PBEsol gives Ga2PN [P-4m2] a lowest optical phonon at the zone centre (negative if imaginary) of 126.0 cm⁻¹, a mean linear thermal expansion coefficient at 300 K of 5.558 10⁻⁶/K, a thermal expansion coefficient across the c axis at 300 K of 6.511 10⁻⁶/K, a thermal expansion coefficient along the c axis at 300 K of 3.652 10⁻⁶/K, a mean Grüneisen parameter at 300 K of 0.887 and a heat capacity at constant pressure at 300 K of 82.44 J/(mol K).
PBEsol, quasi-harmonic to first order, at constant pressure, with the electrons' part, if any gives BaHgSbH [P3m1] a heat capacity at constant pressure at 300 K by PBEsol of 84.8 J/(mol K).
PET-OMAD-S (machine-learned potential) gives Ag2Y [I4/mmm] an entropy at 298.15 K of 127.47 J/(mol K).
PET-OMAD-S (machine-learned potential) predicts that Al3N4Sc [Cm] has a mean linear thermal expansion coefficient at 300 K of 3.338 10⁻⁶/K, a mean Grüneisen parameter at 300 K of 0.723, a heat capacity at constant pressure at 300 K of 131.76 J/(mol K) and an entropy at 298.15 K of 99.44 J/(mol K).
In the lab, MgS (Fm-3m) shows a linear thermal expansion coefficient of 14.6 10⁻⁶/K (cubic), a heat capacity of 45.6 J/(mol K) (298 K) and a standard entropy of 50.33 J/(mol K) (298.15 K). PET-OMAD-S (machine-learned potential) predicts that rock-salt MgS [Fm-3m] has a mean linear thermal expansion coefficient at 300 K of 19.39 10⁻⁶/K, a mean Grüneisen parameter at 300 K of 1.939, a heat capacity at constant pressure at 300 K of 46.64 J/(mol K) and an entropy at 298.15 K of 50.78 J/(mol K).
As measured, Li (Im-3m) has a linear thermal expansion coefficient of 46 10⁻⁶/K (298 K) and a Grüneisen parameter of 0.81. As measured, Li (bcc, Im-3m) has a heat capacity of 24.8 J/(mol K) (298 K) and a standard entropy of 28 J/(mol K) (298 K). PBEsol gives hcp elemental lithium (Li) [P6_3/mmc] a mean linear thermal expansion coefficient at 300 K of 36.79 10⁻⁶/K, a mean Grüneisen parameter at 300 K of 0.803, a heat capacity at constant pressure at 300 K of 23.51 J/(mol K) and an entropy at 298.15 K of 26.87 J/(mol K).
As measured, NbC (Fm-3m) at ambient pressure has a heat capacity of 36.86 J/(mol K) (298.15 K) and a standard entropy of 8.9 cal/(mol K) (298 K). As measured, NbC (face-centred cubic, Fm-3m) at ambient pressure has a linear thermal expansion coefficient of 6.84 10⁻⁶/K. PET-OMAD-S (machine-learned potential) predicts that rock-salt columbium carbide (NbC) (under 5 GPa pressure) has a mean linear thermal expansion coefficient at 300 K of 9.055 10⁻⁶/K, a mean Grüneisen parameter at 300 K of 2.756, a heat capacity at constant pressure at 300 K of 38.12 J/(mol K) and an entropy at 298.15 K of 39.60 J/(mol K).
PET-MAD, quasi-harmonic to first order, at constant pressure (on a structure that the potential relaxed and DFT didn't) predicts that CaPbLaF7 [Imm2] has a heat capacity at constant pressure at 300 K by a learned potential of 242 J/(mol K).
a learned potential, harmonic, on a structure that the potential relaxed and DFT didn't predicts that CsCuLa2Se4 [Cmcm] (element: Cu) has a ratio of the lowest phonon gap's upper edge to its lower (1 if there is no gap) by a learned potential of 1, a zero-point energy by a learned potential of 21.6 meV per atom, a vibrational entropy at 298 K by a learned potential of 339.2 J/(mol K), a mean frequency of Cu's vibrations by a learned potential of 105 cm⁻¹ and a root-mean-square displacement of Cu along one axis at 298 K by a learned potential of 0.131 Å.
PBEsol predicts that LiNa2S6Y3 [C2/m] has a mean linear thermal expansion coefficient at 300 K of 21.36 10⁻⁶/K, a mean Grüneisen parameter at 300 K of 1.695, a heat capacity at constant pressure at 300 K of 286.9 J/(mol K) and an entropy at 298.15 K of 363.0 J/(mol K).
In experiments on AlCu3 (phase not stated), the heat capacity is 96.4 J/(mol K) (298 K). PET-OMAD-S (machine-learned potential) predicts that L12 AlCu3 [Pm-3m] has a mean linear thermal expansion coefficient at 300 K of 21.87 10⁻⁶/K, a mean Grüneisen parameter at 300 K of 2.771, a heat capacity at constant pressure at 300 K of 98.16 J/(mol K) and an entropy at 298.15 K of 124.68 J/(mol K).
PET-OMAD-S (machine-learned potential) predicts that calcite-type gallium orthoborate (GaBO3) has a lowest optical phonon at the zone centre (negative if imaginary) of 200.9 cm⁻¹, a mean linear thermal expansion coefficient at 300 K of 6.801 10⁻⁶/K, a mean Grüneisen parameter at 300 K of 1.291, a heat capacity at constant pressure at 300 K of 78.95 J/(mol K) and an entropy at 298.15 K of 66.70 J/(mol K).
Experimentally, AgMg (Pm-3m) has a linear thermal expansion coefficient of 21 10⁻⁶/K (293 K) and a heat capacity of 50.2 J/(mol K) (298 K). PBEsol gives B2 AgMg [Pm-3m] a mean linear thermal expansion coefficient at 300 K of 20.71 10⁻⁶/K, a mean Grüneisen parameter at 300 K of 2.020, a heat capacity at constant pressure at 300 K of 49.44 J/(mol K) and an entropy at 298.15 K of 74.80 J/(mol K).
When Na3PO4 (P-421c) is measured, the heat capacity is 150 J/(mol K) (298 K). a learned potential, harmonic, at constant volume, on a structure that the potential relaxed and DFT didn't gives sodium orthophosphate (Na3PO4) [Pnma] a harmonic heat capacity at 298 K by a learned potential of 147.2 J/(mol K).
Experiment gives CoAl (cubic, Pm-3m) at ambient pressure a standard entropy of 54.4 J/(mol K) (298 K). PBEsol gives B2 CoAl [Pm-3m] (at 12 GPa) a mean linear thermal expansion coefficient at 300 K of 6.919 10⁻⁶/K, a mean Grüneisen parameter at 300 K of 1.550, a heat capacity at constant pressure at 300 K of 42.40 J/(mol K) and an entropy at 298.15 K of 38.32 J/(mol K).
r2SCAN+rVV10, harmonic gives Al2In2O10Si3 [Fdd2] a ratio of the lowest phonon gap's upper edge to its lower (1 if there is no gap) by r2SCAN of 1.07, a zero-point energy by r2SCAN of 86.7 meV per atom and a vibrational entropy at 298 K by r2SCAN of 342 J/(mol K).